Compound & Symmetry & Theory & Result \\
\hline
TiCu₂Sn & P4/mmm & OFR2 & volume of the conventional unit cell (4 atoms) 60.34 Å³ \\
Cd4SSe2Te & I-42m & N12 & volume of the conventional unit cell (16 atoms) 462.3 Å³; volume per atom 28.89 Å³ \\
YScN2 & P4/mmm & PET-MAD-S 1.6 (machine-learned potential) & volume of the conventional unit cell (Z = 1) 52.58 Å³ \\
KNS₃ & R3m & DFT-PBEsol & volume of the conventional unit cell (hexagonal axes) 337.8 Å³; number of atoms in the cell 15; volume per atom 22.52 Å³ \\
Zr₂Nb₂In & P4/mmm & DFT-r2SCAN & volume of the conventional unit cell (10 atoms) 207.3 Å³ \\
CsKH₂S₂ & Pm & DFT-r2SCAN & volume of the conventional unit cell (6 atoms) 166.4 Å³; volume per atom 27.73 Å³ \\
Zr₂TaRu₆Zn₃ & Cmmm & DFT-HSE06 & volume of the conventional unit cell 359.8 Å³; number of atoms in the cell 24 \\
MnFeNi₂ & I4̄m2 & DFT-PBE & volume of the conventional unit cell 94.45 Å³; number of formula units Z 2; volume per atom 11.81 Å³ \\
Au₅In & Pmm2 & DFT-PBEsol & volume of the conventional unit cell (12 atoms) 213.4 Å³; volume per atom 17.78 Å³ \\
Mg₂MnRh₅B₂ & P4/mbm & DFT-r2SCAN & volume of the conventional unit cell (20 atoms) 256.8 Å³; volume per atom 12.84 Å³ \\
LiGd4H3Cl8 & Pm & DFT-r2SCAN & volume of the conventional unit cell (Z = 1) 333.1 Å³; volume per atom 20.82 Å³ \\
Zr2AgNi3In2 & P-4m2 & PET-OMat-S (machine-learned potential) & volume of the conventional unit cell (8 atoms) 133.5 Å³ \\
W2MoS3Se3 & Cm & PET-OMat-S+D3(BJ) (machine-learned potential) & volume of the conventional unit cell (Z = 2) 339.6 Å³ \\
RuAg₃ & P6̄m2 & SevenNet-0 (machine-learned potential) & volume of the conventional unit cell 67.64 Å³; number of formula units Z 1 \\
LaGa₆Zn & P4/mmm & PET-MAD-S 1.6 (machine-learned potential) & volume of the conventional unit cell 154.2 Å³; number of formula units Z 1 \\
Li₃Ca₂Mg & P6₃/mmc & DFT-PBE & volume of the conventional unit cell (Z = 2) 330.8 Å³ \\
Zr₅Si & R32 & DFT-PBEsol & volume of the conventional unit cell (hexagonal axes) 371.2 Å³; number of atoms in the cell 18 \\
Th₃Ru & Cmcm & DFT-r2SCAN & volume of the conventional unit cell 443.5 Å³; number of atoms in the cell 16 \\
SrO & P6₃/mmc & rigid-ion Morse (force field) & volume of the conventional unit cell (4 atoms) 68.65 Å³ \\
Cr₅B₃ & I4/mcm & PET-MAD-S 1.6 (machine-learned potential) & volume of the conventional unit cell (Z = 4) 288.1 Å³; volume per atom 9.002 Å³ \\
YFeSi₂ & C2/m & DFT-HSE06 & volume of the conventional unit cell (8 atoms) 127.8 Å³ \\
PrZrCl7 & P21 & r²SCAN+rVV10 & volume of the conventional unit cell 492.5 Å³; number of formula units Z 2; volume per atom 27.36 Å³ \\
KCa₁₂Si₄O₁₈(SO₄)₂F & R3̄m & DFT-r2SCAN & volume of the conventional unit cell (hexagonal axes, 138 atoms) 1830 Å³; volume per atom 13.26 Å³ \\
Li₂Mn₂Fe₇Ge₉ & Cmmm & DFT-r2SCAN & volume of the conventional unit cell (40 atoms) 545.2 Å³ \\